Calculated properties

MoIr3Al2 in P4/mmm | PBEsol+DMFT | electronic heat capacity coefficient γ 3.276 mJ/(mol K²)
HfPdAg in Cmcm | r²SCAN | energy above hull 0.0 meV/atom | cohesive energy 4.94 eV/atom | states at Fermi level 0.31 per eV per atom | unenhanced Sommerfeld coefficient 2.19 mJ/(mol K²) | density 12.39 g/cm³ | formation energy with spin-orbit coupling -0.495 eV/atom
Zr2Ni3 in Fdd2 | r²SCAN | energy above hull 54 meV/atom | cohesive energy 5.46 eV/atom | states at Fermi level 0.66 per eV per atom | unenhanced Sommerfeld coefficient 7.75 mJ/(mol K²) | density 7.92 g/cm³; vs experiment: Zr2Ni3 (amorphous): density 7.81 g/cm³
Hf4Nb4Mo in I4/mmm, on the lattice of Ta4Nb4Mo | PBEsol+DMFT | electronic heat capacity coefficient γ 34.470 mJ/(mol K²)
Ni2Cu3In in P6/mmm | r²SCAN | energy above hull 93 meV/atom | cohesive energy 3.88 eV/atom | states at Fermi level 0.47 per eV per atom | unenhanced Sommerfeld coefficient 6.60 mJ/(mol K²) | density 8.87 g/cm³
Sr2Zr7O16 in R-3 | r2SCAN, harmonic, at constant volume | harmonic heat capacity at 298 K by r2SCAN 482 J/(mol K)
Rb6PtSn in Amm2 | r²SCAN | energy above hull 47 meV/atom | cohesive energy 1.81 eV/atom | states at Fermi level 0.58 per eV per atom | unenhanced Sommerfeld coefficient 11.04 mJ/(mol K²) | density 2.56 g/cm³ | formation energy with spin-orbit coupling -0.120 eV/atom
Cr3Pt in Pm-3m | PBEsol+DMFT | electronic heat capacity coefficient γ 18.548 mJ/(mol K²)